Computed values

Crystal & Symmetry & System & experimental value & Method & Remark & Result \\
\hline
defect chalcopyrite HgGa2Te4 & I-4 & - & - & DFT (r2SCAN) & - & average volume per atom 33 Å3/atom \\
BiPbS4Sc & Pnma, No. 62 & temperature: 300 & - & Boltzmann equation in PET-OMAD, on a structure that the potential relaxed and DFT didn't & - & average lattice thermal conductivity at room temperature from the Boltzmann transport equation with a machine-learned potential 0.96 W m⁻¹ K⁻¹; highest principal lattice thermal conductivity at room temperature from the Peierls–Boltzmann equation with a machine-learned force field 1.57 W m⁻¹ K⁻¹; lattice contribution to the thermal conductivity at room temperature, minimized over direction (Boltzmann equation, ML interatomic potential) 0.65 W m⁻¹ K⁻¹; highest-to-lowest directional ratio of lattice thermal conductivity κl at room temperature obtained by solving the BTE with a machine learning potential (MLP) 2.40; direction-averaged LTC in the isotopically pure limit at room temperature (MLP-based phonon BTE) 0.96 W m⁻¹ K⁻¹; average phonon linewidth-to-frequency ratio at room temperature from the Boltzmann transport equation with a machine-learned interatomic potential 4.7 % \\
Li2NNi & P6/mmm, No. 191 & - & - & DFT (r2SCAN) & - & density 3.36 g cm⁻³; cohesive energy per atom 3.53 eV/atom \\
HfMo2W2Zr & Imm2, No. 44 & - & - & PET-OMAD-S (machine-learned potential) & without LO-TO splitting & highest optical phonon frequency at Γ 307 cm^-1 \\
Cs2Hg3Se4 & C222, No. 21 & - & - & r²SCAN+rVV10 & - & formation energy from the elements -0.7 eV/atom \\
hcp Mg & P63/mmc, No. 194 & - & linear thermal expansion coefficient 27 10⁻⁶/K (hexagonal, in the basal plane, 298 K) & DFT (PBEsol) & doubtful & CTE perpendicular to c at room temperature 21.91 ×10⁻⁶ K⁻¹ \\
BiIrTe & Pmn21, No. 31 & - & - & DFT (PBEsol) & - & average volume per atom 24 Å3/atom \\
OsP3 & P-1, No. 2 & - & - & DFT (r2SCAN) & - & density 7.34 g cm⁻³; energy above the convex hull of competing phases 175 meV atom⁻¹; cohesive energy per atom 4.93 eV/atom; DOS at EF 0.04 per eV per atom \\
ω-Ti & - & - & Ti (P63/mmc): band gap 0 eV (a metal, no gap) & LAK & - & calculated band gap 0.0 eV \\
MgSSe2Zn2 & I-4m2, No. 119 & - & - & DFT (PBEsol) & - & calculated band gap 1.8 eV \\
BaPbTeO6 & P6322 & - & - & DFT (r2SCAN) & - & density 6.30 g cm⁻³; energy above the convex hull of competing phases -30 meV atom⁻¹; cohesive energy per atom 4.34 eV/atom \\
WVSe2Te2 & P-6m2 & - & - & DFT (PBE) & - & magnetic moment per atom 0.1 Bohr magnetons per atom \\